DFT results

MgZnS2 (Pmc2_1, no. 26), hole carriers by HSE06 + spin-orbit coupling -> Seebeck coefficient at 300 K (doping 1e+18 per cm³) 604 μV/K, Seebeck coefficient at 300 K (doping 1e+19 per cm³) 408 μV/K, Seebeck coefficient at 300 K (doping 1e+20 per cm³) 222 μV/K, Seebeck coefficient at 300 K (doping 1e+21 per cm³) 90 μV/K
SrNb2O6 (P21/c), electrons by r²SCAN + spin-orbit coupling -> Seebeck coefficient at 300 K (doping 1e+18 per cm³) -639 μV/K, Seebeck coefficient at 300 K (doping 1e+19 per cm³) -441 μV/K, Seebeck coefficient at 300 K (doping 1e+20 per cm³) -247 μV/K, Seebeck coefficient at 300 K (doping 1e+21 per cm³) -87 μV/K
zinc metagermanate (ZnGeO3) (Pnma, no. 62), hole carriers by r²SCAN + spin-orbit coupling -> Seebeck coefficient at 300 K (doping 1e+18 per cm³) 722 μV/K, Seebeck coefficient at 300 K (doping 1e+19 per cm³) 524 μV/K, Seebeck coefficient at 300 K (doping 1e+20 per cm³) 330 μV/K, Seebeck coefficient at 300 K (doping 1e+21 per cm³) 155 μV/K
BaZr4(PO4)6 (R-3, no. 148), hole carriers by r²SCAN + spin-orbit coupling (remark: The holes are so heavy that they may hop rather than move in bands, which the calculation assumes) -> Seebeck coefficient at 300 K (doping 1e+18 per cm³) 784 μV/K, Seebeck coefficient at 300 K (doping 1e+19 per cm³) 585 μV/K, Seebeck coefficient at 300 K (doping 1e+20 per cm³) 387 μV/K, Seebeck coefficient at 300 K (doping 1e+21 per cm³) 189 μV/K
Nd4Cu2O7 (C2/m, no. 12), hole carriers by r²SCAN + spin-orbit coupling -> Seebeck coefficient at 300 K (doping 1e+18 per cm³) 686 μV/K, Seebeck coefficient at 300 K (doping 1e+19 per cm³) 488 μV/K, Seebeck coefficient at 300 K (doping 1e+20 per cm³) 289 μV/K, Seebeck coefficient at 300 K (doping 1e+21 per cm³) 99 μV/K
CuTaF6 (R-3, no. 148), conduction-band electrons by r²SCAN + spin-orbit coupling (remark: The undoped crystal's own electrons and holes change the coefficient by 10 μV/K or more up to 10¹⁹ per cm³ at 900 K, and the second set's often at heavier doping and lower temperature too. Those values, of which some even have their sign reversed, hang on the gap, and on giving electrons and holes the same relaxation time. r2SCAN usually makes a gap too narrow. HSE06 gives these bands a gap of 2.69 eV; The electrons are so heavy that they may hop rather than move in bands, which the calculation assumes) -> Seebeck coefficient at 300 K (doping 1e+18 per cm³) -838 μV/K, Seebeck coefficient at 300 K (doping 1e+19 per cm³) -639 μV/K, Seebeck coefficient at 300 K (doping 1e+20 per cm³) -441 μV/K, Seebeck coefficient at 300 K (doping 1e+21 per cm³) -244 μV/K
Rb3ZnH5 (I4/mcm, no. 140), hole carriers by r²SCAN + spin-orbit coupling -> Seebeck coefficient at 300 K (doping 1e+18 per cm³) 511 μV/K, Seebeck coefficient at 300 K (doping 1e+19 per cm³) 315 μV/K, Seebeck coefficient at 300 K (doping 1e+20 per cm³) 138 μV/K, Seebeck coefficient at 300 K (doping 1e+21 per cm³) 39 μV/K
Ca4Ta2O9 (P-3c1), holes by r²SCAN + spin-orbit coupling (remark: The holes are so heavy that they may hop rather than move in bands, which the calculation assumes) -> Seebeck coefficient at 300 K (doping 1e+18 per cm³) 817 μV/K, Seebeck coefficient at 300 K (doping 1e+19 per cm³) 619 μV/K, Seebeck coefficient at 300 K (doping 1e+20 per cm³) 420 μV/K, Seebeck coefficient at 300 K (doping 1e+21 per cm³) 219 μV/K
CaZnGe (P6_3/mmc, no. 194), hole carriers by r²SCAN + spin-orbit coupling (remark: The undoped crystal's own electrons and holes change the coefficient by 10 μV/K or more up to 10²⁰ per cm³ at 300 K, up to 10²⁰ at 600 K and up to 10²⁰ at 900 K, and the second set's often at heavier doping and lower temperature too. Those values, of which some even have their sign reversed, hang on the overlap, and on giving electrons and holes the same relaxation time. r2SCAN can close a real gap. HSE06 gives these bands no gap) -> Seebeck coefficient at 300 K (doping 1e+18 per cm³) -25 μV/K, Seebeck coefficient at 300 K (doping 1e+19 per cm³) -23 μV/K, Seebeck coefficient at 300 K (doping 1e+21 per cm³) 12 μV/K
BeAs2 (P2_1/c, no. 14), conduction-band electrons by r²SCAN + spin-orbit coupling (remark: The undoped crystal's own electrons and holes change the coefficient by 10 μV/K or more up to 10¹⁸ per cm³ at 900 K, and the second set's often at heavier doping and lower temperature too. Those values hang on the gap, and on giving electrons and holes the same relaxation time. r2SCAN usually makes a gap too narrow. HSE06 gives these bands a gap of 1.40 eV) -> Seebeck coefficient at 300 K (doping 1e+18 per cm³) -558 μV/K, Seebeck coefficient at 300 K (doping 1e+19 per cm³) -361 μV/K, Seebeck coefficient at 300 K (doping 1e+20 per cm³) -176 μV/K, Seebeck coefficient at 300 K (doping 1e+21 per cm³) -33 μV/K
Sr3MoO6 (P21/c), holes by r²SCAN + spin-orbit coupling (remark: The holes are so heavy that they may hop rather than move in bands, which the calculation assumes) -> Seebeck coefficient at 300 K (doping 1e+18 per cm³) 774 μV/K, Seebeck coefficient at 300 K (doping 1e+19 per cm³) 575 μV/K, Seebeck coefficient at 300 K (doping 1e+20 per cm³) 377 μV/K, Seebeck coefficient at 300 K (doping 1e+21 per cm³) 178 μV/K
antiperovskite Sc3InC, hole carriers by HSE06 + spin-orbit coupling -> Seebeck coefficient at 300 K (doping 1e+18 per cm³) -32 μV/K, Seebeck coefficient at 300 K (doping 1e+19 per cm³) -31 μV/K, Seebeck coefficient at 300 K (doping 1e+20 per cm³) -6 μV/K, Seebeck coefficient at 300 K (doping 1e+21 per cm³) 38 μV/K
La2MgPtO6 (P21/c), electrons by r²SCAN + spin-orbit coupling -> Seebeck coefficient at 300 K (doping 1e+18 per cm³) -667 μV/K, Seebeck coefficient at 300 K (doping 1e+19 per cm³) -469 μV/K, Seebeck coefficient at 300 K (doping 1e+20 per cm³) -275 μV/K, Seebeck coefficient at 300 K (doping 1e+21 per cm³) -107 μV/K
Sr3Ga3Ge2SbO14 (P321, no. 150), hole carriers by r²SCAN + spin-orbit coupling (remark: The holes are so heavy that they may hop rather than move in bands, which the calculation assumes) -> Seebeck coefficient at 300 K (doping 1e+18 per cm³) 776 μV/K, Seebeck coefficient at 300 K (doping 1e+19 per cm³) 578 μV/K, Seebeck coefficient at 300 K (doping 1e+20 per cm³) 380 μV/K, Seebeck coefficient at 300 K (doping 1e+21 per cm³) 182 μV/K
zirconium sulfate (Zr(SO4)2) (Pnma, no. 62), hole carriers by HSE06 + spin-orbit coupling (remark: The holes are so heavy that they may hop rather than move in bands, which the calculation assumes) -> Seebeck coefficient at 300 K (doping 1e+18 per cm³) 752 μV/K, Seebeck coefficient at 300 K (doping 1e+19 per cm³) 553 μV/K, Seebeck coefficient at 300 K (doping 1e+20 per cm³) 357 μV/K, Seebeck coefficient at 300 K (doping 1e+21 per cm³) 172 μV/K
Cd3BeTe4 (P-43m, no. 215), hole carriers by r²SCAN + spin-orbit coupling -> Seebeck coefficient at 300 K (doping 1e+18 per cm³) 515 μV/K, Seebeck coefficient at 300 K (doping 1e+19 per cm³) 319 μV/K, Seebeck coefficient at 300 K (doping 1e+20 per cm³) 138 μV/K, Seebeck coefficient at 300 K (doping 1e+21 per cm³) 38 μV/K
Sr5Ca3Si4 (Pm, no. 6), hole carriers by r²SCAN + spin-orbit coupling (remark: The undoped crystal's own electrons and holes change the coefficient by 10 μV/K or more up to 10¹⁸ per cm³ at 600 K and up to 10¹⁹ at 900 K, and the second set's often at heavier doping and lower temperature too. Those values, of which some even have their sign reversed, hang on the gap, and on giving electrons and holes the same relaxation time. r2SCAN usually makes a gap too narrow. HSE06 gives these bands a gap of 0.84 eV) -> Seebeck coefficient at 300 K (doping 1e+18 per cm³) 595 μV/K, Seebeck coefficient at 300 K (doping 1e+19 per cm³) 397 μV/K, Seebeck coefficient at 300 K (doping 1e+20 per cm³) 204 μV/K, Seebeck coefficient at 300 K (doping 1e+21 per cm³) 47 μV/K
BiGa2S4 (P4/nnc, no. 126), hole carriers by r²SCAN + spin-orbit coupling -> Seebeck coefficient at 300 K (doping 1e+18 per cm³) 667 μV/K, Seebeck coefficient at 300 K (doping 1e+19 per cm³) 469 μV/K, Seebeck coefficient at 300 K (doping 1e+20 per cm³) 276 μV/K, Seebeck coefficient at 300 K (doping 1e+21 per cm³) 111 μV/K
MgZn3S4 (Pm, no. 6), conduction-band electrons by r²SCAN + spin-orbit coupling -> Seebeck coefficient at 300 K (doping 1e+18 per cm³) -298 μV/K, Seebeck coefficient at 300 K (doping 1e+19 per cm³) -124 μV/K, Seebeck coefficient at 300 K (doping 1e+20 per cm³) -33 μV/K
Sn3(PO4)F3 (R3, no. 146), hole carriers by HSE06 + spin-orbit coupling -> Seebeck coefficient at 300 K (doping 1e+18 per cm³) 755 μV/K, Seebeck coefficient at 300 K (doping 1e+19 per cm³) 556 μV/K, Seebeck coefficient at 300 K (doping 1e+20 per cm³) 358 μV/K, Seebeck coefficient at 300 K (doping 1e+21 per cm³) 164 μV/K
lithium scandium pyrophosphate (LiScP2O7) (P2_1, no. 4), hole carriers by r²SCAN + spin-orbit coupling (remark: The holes are so heavy that they may hop rather than move in bands, which the calculation assumes) -> Seebeck coefficient at 300 K (doping 1e+18 per cm³) 785 μV/K, Seebeck coefficient at 300 K (doping 1e+19 per cm³) 587 μV/K, Seebeck coefficient at 300 K (doping 1e+20 per cm³) 388 μV/K, Seebeck coefficient at 300 K (doping 1e+21 per cm³) 190 μV/K
CuAlTeSe (I2_12_12_1, no. 24), hole carriers by r²SCAN + spin-orbit coupling (remark: The undoped crystal's own electrons and holes change the coefficient by 10 μV/K or more up to 10¹⁸ per cm³ at 900 K, and the second set's often at heavier doping and lower temperature too. Those values hang on the gap, and on giving electrons and holes the same relaxation time. r2SCAN usually makes a gap too narrow. HSE06 gives these bands a gap of 1.70 eV) -> Seebeck coefficient at 300 K (doping 1e+18 per cm³) 497 μV/K, Seebeck coefficient at 300 K (doping 1e+19 per cm³) 307 μV/K, Seebeck coefficient at 300 K (doping 1e+20 per cm³) 148 μV/K, Seebeck coefficient at 300 K (doping 1e+21 per cm³) 75 μV/K
Ca3InP3 (Pnma, no. 62), conduction-band electrons by HSE06 + spin-orbit coupling -> Seebeck coefficient at 300 K (doping 1e+18 per cm³) -417 μV/K, Seebeck coefficient at 300 K (doping 1e+19 per cm³) -226 μV/K, Seebeck coefficient at 300 K (doping 1e+20 per cm³) -84 μV/K
BaMg2P2 (P-3m1, no. 164), conduction-band electrons by r²SCAN + spin-orbit coupling -> Seebeck coefficient at 300 K (doping 1e+18 per cm³) -527 μV/K, Seebeck coefficient at 300 K (doping 1e+19 per cm³) -330 μV/K, Seebeck coefficient at 300 K (doping 1e+20 per cm³) -150 μV/K, Seebeck coefficient at 300 K (doping 1e+21 per cm³) -43 μV/K